Calculated properties

With r2SCAN, we obtain for Ti3Mn2In (space group P4/mmm) a cell volume of 90.06 Å³ and a number of atoms in the cell of 6.
Calculations on In4Cl3F (space group Pmn21) with r2SCAN+rVV10 yield a conventional cell volume (Z = 2) of 425.6 Å³.
Calculations on MoO2Cl2 (space group Fmm2) with r2SCAN+rVV10 yield a conventional cell volume (Z = 4) of 417.2 Å³.
Calculations on La4Cu3IrO12 (space group P-1) with r2SCAN yield a unit-cell volume (20 atoms) of 244.0 Å³ and a volume per atom of 12.20 Å³.
Calculations on scheelite ScVO4 with r2SCAN yield a volume of the conventional unit cell (24 atoms) of 249.9 Å³.
Calculations on Y3ScHg4 (space group Im-3m) with PBE yield a volume of the conventional unit cell (16 atoms) of 399.5 Å³.
Calculations on NbRu4Al3 (space group P4/mmm) with OFR2 yield a unit cell volume of 110.3 Å³ and a number of formula units Z of 1.
With rSCAN, we obtain for B4PAsSb2 (space group R3m) a unit cell volume (hexagonal axes) of 368.8 Å³ and a number of atoms in the cell of 24.
With r2SCAN+rVV10, we obtain for VNi3P3 (space group C2/m) a volume of the conventional unit cell (Z = 12) of 1024 Å³.
Calculations on SrCaSiGeN2 (space group Pm) with N12 yield a volume of the conventional unit cell (12 atoms) of 191.3 Å³ and a volume per atom of 15.94 Å³.
Calculations on Ga4Ge4TeS3 (space group Pm) with rev-vdW-DF2 yield a volume of the unit cell of 291.0 Å³ and a number of atoms in the cell of 12.
Calculations on ScTa4Mn5 (space group P4/mmm) with r2SCAN yield a volume of the conventional unit cell (10 atoms) of 153.1 Å³.
Calculations on Ti4Nb3Pd (space group Pmmm) with r2SCAN yield a unit cell volume of 135.2 Å³ and a number of atoms in the cell of 8.
Calculations on monoclinic InSe (space group C2/m) with PBE+D3(BJ) yield a unit-cell volume (Z = 4) of 207.2 Å³.
Calculations on LuRuIrGa2 (space group I-4m2) with SOGGA yield a unit-cell volume of 170.2 Å³ and a number of atoms in the cell of 10.
With r2SCAN, we obtain for AgAlPbTe4 (space group I-4) a unit cell volume of 488.0 Å³, a number of atoms in the cell of 14 and a volume per atom of 34.86 Å³.
With r2SCAN, we obtain for LiNi8Ga3O16 (space group Pm) a unit cell volume (Z = 1) of 268.2 Å³ and a volume per atom of 9.580 Å³.
With SevenNet-l3i5 (machine-learned potential), we obtain for RbMnBr3 (space group P63/mmc) (remark: not the ground state) a unit-cell volume (Z = 2) of 332.3 Å³ and a volume per atom of 33.23 Å³.
Calculations on TaSi5C6 (space group P3m1) with LDA yield a cell volume V (12 atoms) of 130.1 Å³ and a volume per atom of 10.84 Å³.
With r2SCAN+rVV10, we obtain for SnCd2ZnO4 (space group Imma) a unit cell volume of 420.9 Å³, a number of atoms in the cell of 32 and a volume per atom of 13.15 Å³.
With Stillinger-Weber (force field), we obtain for Zn3STe2 (space group Cc) a unit cell volume of 610.1 Å³ and a number of formula units Z of 4.
With r2SCAN+rVV10, we obtain for Rb3SbO3 (space group P2_13) a unit-cell volume of 645.4 Å³ and a number of formula units Z of 4.
With r2SCAN, we obtain for CsAc2CuTeSe3 (space group Cmcm) a unit cell volume (32 atoms) of 1111 Å³.
With r2SCAN, we obtain for CsLuCdSe3 (space group Cmcm) a cell volume V (24 atoms) of 752.9 Å³.